Simulation summary

We ran DFT-PBEsol on MgZn₂S₃ (I4̄m2, tetragonal) and found that its unit cell volume (12 atoms) is 243.7 Å³.
We ran vdW-DF-cx on α-NbO₂ (I4₁/a, tetragonal) and found that its unit cell volume (96 atoms) is 1121 Å³ and its volume per atom is 11.68 Å³.
When Y2Sc3GaN6 (C2/m) is calculated with DFT-PBEsol, the volume of the unit cell is 288.5 Å³, the number of formula units Z is 2 and the volume per atom is 12.02 Å³.
We ran DFT-r2SCAN on ZnIn2SiN4 (P-42m) and found that its conventional cell volume is 203.2 Å³, its number of formula units Z is 2 and its volume per atom is 12.70 Å³.
When W3TaS4Se4 (P-6m2) is calculated with PBE+D3(BJ), the cell volume (Z = 1) is 226.9 Å³.
When InAlN₂ (R3̄m, rhombohedral) is calculated with vdW-DF-cx, the volume of the unit cell (hexagonal axes) is 125.9 Å³, the number of formula units Z is 3 and the volume per atom is 10.50 Å³.
When Ca₂Ni₃O₈ (C2/m, monoclinic) is calculated with r2SCAN+rVV10, the volume of the unit cell is 284.4 Å³, the number of atoms in the cell is 26 and the volume per atom is 10.94 Å³.
When YZrPt (P4/nmm, tetragonal) is calculated with DFT-HSE06, the unit cell volume (6 atoms) is 145.3 Å³.